First-principles data

Crystal	Symmetry	Theory	Remark	Result
CrTiSe3	P21/m	r²SCAN	-	magnetization M 0.80 μB/atom
orthorhombic BaCaMgSb₂	Cmc2₁	r2SCAN + spin-orbit coupling	The undoped crystal's own electrons and holes change the coefficient by 10 μV/K or more up to 10¹⁸ per cm³ at 600 K and up to 10¹⁹ at 900 K, and the second set's often at heavier doping and lower temperature too. Those values hang on the gap, and on giving electrons and holes the same relaxation time. r2SCAN usually makes a gap too narrow. HSE06 gives these bands a gap of 0.63 eV	thermopower S (undoped, a direction, 300 K) -650 uV/K; thermopower S (undoped, a direction, 600 K) -395 uV/K; thermopower S (undoped, a direction, 900 K) -306 uV/K; S$_b$ (undoped, 300 K) 141 uV/K; S$_b$ (undoped, 600 K) 36 uV/K